## La3Au2Sn4 (space group C2/m)
DFT-r2SCAN results
La-5d N(E_F) per eV per La atom: 0.98
La-4f N(E_F) per eV per La atom: 0.075
Au-5d N(E_F) per eV per Au atom: 0.085
Sn-5s N(E_F) per eV per Sn atom: 0.024
Sn-5p N(E_F) per eV per Sn atom: 0.22

## La2Ag3Zn (space group Cm)
DFT-r2SCAN results
intrinsic resistivity at 300 K: 54.4 micro-ohm cm

## Ti3GeO8 (space group Cmmm), (100) surface, slab: large
the study of adsorption in HSE06+D4 (starting from r2SCAN's structures) results
HSE06-D4 adsorption energy of CO: -0.60 eV

## Mg2MnSc2S6 (space group C2/m)
DFT-r2SCAN results
shear modulus μ: 43.7 GPa
modulus of elasticity: 108 GPa
Poisson's coefficient ν: 0.23
density ρ: 3.00 g cm⁻³
bulk modulus: 66.6 GPa
universal elastic anisotropy index: 0.06

## AgGaGeSeS3 (space group P1)
PET-OMat-S+D3(BJ) (machine-learned potential) results
lowest zone-center optical phonon frequency (negative if imaginary): 51.44 1/cm

## Cs2NiPu3O12 (space group R-3m)
DFT-r2SCAN results
mean atomic volume: 16.9 Å3/atom

## K2LiScCl6 (space group P21/c)
r2SCAN+rVV10 results
K-site V_zz: 0.73 ×10²¹ V/m²
K quadrupolar asymmetry parameter η_Q: 0.68
unsigned quadrupole coupling constant (QCC) of K: 1.07 MHz
frequency of the uppermost K NQR line: 0.574 MHz
Li-site V_zz: -0.007 ×10²¹ V/m²
Li quadrupolar asymmetry parameter η_Q: 0.47

## YSiSe3 (space group P21/c)
DFT-HSE06 results
calculated bandgap: 2.72 eV